Calculated properties

crystal & space group & functional & refractive index n at 589 nm with electron-hole interaction \\
\hline
LiCaCoH$_{6}$ & F$\bar{4}$3m & G0W0+BSE & 2.048 \\